Computed values

With PET-OMAD-S (machine-learned potential), we obtain for Ba4N2HCl (No. 166) a volume of 25.0 Å³ per atom.
Calculations on InGaNAs (No. 25) with PET-OMAD-S (machine-learned potential) yield a shear modulus (Hill average) of 37.39 GPa, a Young's modulus (Hill average) of 98.96 GPa, a Poisson's ratio (Hill average) of 0.323, a Vickers hardness (empirical estimate) of 5.646 GPa, a longitudinal speed of sound in a polycrystal of 4.839 km/s and a transverse speed of sound in a polycrystal of 2.472 km/s.
With Boltzmann equation in the hybrid HSE06, we obtain for ordered MgSe0.2S0.8 (No. 12) (temperature: 300, grain: 20) a mean lattice thermal conductivity at 300 K by the Boltzmann equation in HSE06 of 5.36 W/(m K), a lattice thermal conductivity in its worst direction at 300 K by the Boltzmann equation in HSE06 of 4.01 W/(m K), a ratio of the best direction's lattice thermal conductivity to the worst's at 300 K by the Boltzmann equation in HSE06 of 1.68, a mean width of the phonons, as a share of their frequency, at 300 K by the Boltzmann equation in HSE06 of 2.00 %, a share of the lattice thermal conductivity that is tunnelling between modes at 300 K by the Boltzmann equation in HSE06 of 9.08 % and a mean lattice thermal conductivity in HSE06 at 300 K in grains of 20 nm of 2.68 W/(m K).
Calculations on Li2LaTa2O7 (No. 139) with r2SCAN meta-GGA yield a bulk modulus of 115 GPa.
With r2SCAN + spin-orbit coupling, we obtain for Li2PbGeSe4 (I-42m) a r2SCAN gap with the coupling of 1.14 eV.
With r2SCAN meta-GGA, we obtain for Y3Mg3Pd2Cu (No. 189) a formation energy of -0.53 eV per atom.
Calculations on HfPdCuSi2 (No. 119) with r2SCAN meta-GGA yield an interband ε2 (3 eV) of 13 and an interband ε2 (5 eV) of 10.
With r2SCAN meta-GGA, we obtain for Na2TiSnF8 (No. 65) a mean Bader basin volume (Na) of 8.4 Å³, a mean Bader basin volume (Ti) of 6.5 Å³, a mean Bader basin volume (Sn) of 21.2 Å³ and a mean Bader basin volume (F) of 16.7 Å³.
Calculations on Ir4Sb3AsSe4 (No. 146) with HSE06 hybrid DFT yield a computed band gap of 1.63 eV.
Calculations on Al on Ge's site in AgCuGeSe3 (Cc) (in the growth that favours it most) with r2SCAN with HSE06 band edges yield a formation energy with Fermi level at valence band top (charge 0) of 0.60 eV and a formation energy with Fermi level at valence band top (charge -1) of 0.76 eV.
Calculations on KSc2NbO6 (No. 12) with SevenNet-0 (machine-learned potential) (remark: without LO-TO splitting) yield a highest zone-center phonon of 790 cm⁻¹.
With r2SCAN meta-GGA, we obtain for BaMgBe2(BO3)2F2 (P-3c1) a formation energy of -3.17 eV per atom.
Calculations on AgSnSeF (No. 129) with HSE06 hybrid DFT yield a computed least direct gap of 1.99 eV, a computed band gap with spin-orbit coupling of 1.62 eV and a computed least direct gap with spin-orbit coupling of 1.96 eV.
With r2SCAN meta-GGA, we obtain for LaNi3Al9 (R32) an electrons per atom (filled shells, La 5d) of 2.7, a band centre from the Fermi level (filled shells, La 5d) of -2.33 eV, an electrons per atom (filled shells, La 4f) of 0.2, a band centre from the Fermi level (filled shells, La 4f) of -1.87 eV, an electrons per atom (filled shells, Ni 3d) of 8.9 and a band centre from the Fermi level (filled shells, Ni 3d) of -2.41 eV.
With r2SCAN meta-GGA, we obtain for LuCuGa2 (No. 63) an absorption of a small sphere in water (400 to 700 nm) of 13 μm²/μm³ and an absorption of a small sphere in water (700 to 1350 nm) of 4.4 μm²/μm³.
With r2SCAN meta-GGA, we obtain for Ti6Bi2N (No. 164) a states at the Fermi level of 0.88 per eV per atom.
Calculations on Zr2MnIr3Si4 (P-4m2) with r2SCAN meta-GGA yield an electrons per atom (filled shells, Zr 4d) of 3.0, a band centre from the Fermi level (filled shells, Zr 4d) of -2.44 eV, an electrons per atom (filled shells, Mn 3d) of 5.7, a band centre from the Fermi level (filled shells, Mn 3d) of -2.83 eV, an electrons per atom (filled shells, Ir 5d) of 8.1 and a band centre from the Fermi level (filled shells, Ir 5d) of -3.65 eV.
With HSE06 hybrid DFT, we obtain for a C-for-O substitution (C_O) in BaZnTe2O7 (No. 40) (site 4b at 0.25 0.48 0.97) a transition level above valence band (+4/+3) of 1.29 eV, a transition level below conduction band (+4/+3) of 2.28 eV, a transition level above valence band (+3/+2) of 1.34 eV, a transition level below conduction band (+3/+2) of 2.23 eV, a transition level above valence band (+2/0) of 2.11 eV and a transition level below conduction band (+2/0) of 1.46 eV.
With r2SCAN meta-GGA, we obtain for LiHg2AlS4 (No. 82) a r2SCAN gap without the coupling of 1.87 eV.
Calculations on holes in half-Heusler ScNiBi (F-43m) with HSE06 + spin-orbit coupling yield a highest power factor over relaxation time (300 K) of 6.0 ×10¹⁰ W/(m K² s), a highest power factor over relaxation time (600 K) of 16 ×10¹⁰ W/(m K² s) and a highest power factor over relaxation time (900 K) of 27 ×10¹⁰ W/(m K² s).
With HSE06 hybrid DFT, we obtain for a Na-on-Au antisite defect (Na_Au) in NaAu(IO3)4 (No. 1) (remark: further charges may be stable) a transition level above valence band (0/-2) of 1.98 eV and a transition level below conduction band (0/-2) of 1.62 eV.
Calculations on a C-for-O substitution (C_O) in Ba4Sb6O19 (No. 197) (site 24f at 0.02 0.29 0.66) with r2SCAN with HSE06 band edges yield a transition level above valence band (+4/+2) of 0.16 eV, a transition level below conduction band (+4/+2) of 2.62 eV, a transition level above valence band (+2/+1) of 1.44 eV and a transition level below conduction band (+2/+1) of 1.33 eV.
Calculations on MgGe2Se5 (No. 5) with r2SCAN+rVV10 yield a computed band gap of 1.29 eV.
Calculations on Cr2UVO8 (No. 65) with r2SCAN+U yield a magnetic moment of 0.58 μB per atom.